Simulation summary

SevenNet-0 (machine-learned potential) predicts that Ba3SrTaNbO9 (P3m1, #156) (remark: doubtful: the cell and its end members may not have kept one structure) has an alloy formation enthalpy from the P-3m1 parent compounds Ba3SrTa2O9 and Ba3SrNb2O9 of -0.027 meV per atom.